First-principles data

ZnHg₅S₂Te₄ (#156) was studied in Stillinger-Weber (force field), where its volume of the conventional unit cell equals 355.5 Å³, its number of formula units Z equals 1 and its volume per atom equals 29.63 Å³.

Within MACE-MPA-0+D3(BJ) (machine-learned potential), NbInO₄ (#119) is found to have a unit-cell volume of 172.4 Å³ and a number of formula units Z of 2.

Within rVV10, Rb2ZrCl6 (R-3) is found to have a cell volume V (hexagonal axes) of 766.6 Å³ and a number of formula units Z of 3.

Within r2SCAN meta-GGA, PtIr₃FeZr (#139) is found to have a volume of the conventional unit cell of 358.3 Å³, a number of formula units Z of 4 and a volume per atom of 14.93 Å³.

Within EAM (force field), Mo₇Ta (#123) is found to have a unit cell volume of 126.8 Å³ and a number of formula units Z of 1.

Sn₂In₂Sr (#164) was studied in r2SCAN+rVV10, where its cell volume (5 atoms) equals 155.2 Å³.

Within PET-MAD-S 1.6+D3(BJ) (machine-learned potential), AsAt₃ (#148) is found to have a conventional cell volume (hexagonal axes, Z = 6) of 1017 Å³.

Within r2SCAN+U, Cu₃CaO₄ (#65) is found to have a unit cell volume of 192.6 Å³, a number of formula units Z of 2 and a volume per atom of 12.04 Å³.

PtSn₂Te₆ (#164) was studied in rVV10, where its cell volume equals 274.1 Å³ and its number of formula units Z equals 1.

Within r2SCAN meta-GGA, Au₅NaRb₃Cs (#99) is found to have a cell volume V of 324.1 Å³ and a number of formula units Z of 1.

Within HSE12s, AlZnAgSe₃ (#1) is found to have a unit cell volume (6 atoms) of 145.1 Å³ and a volume per atom of 24.18 Å³.

CS₂ (#136) was studied in r2SCAN+D3(BJ), where its volume of the conventional unit cell (Z = 2) equals 161.8 Å³.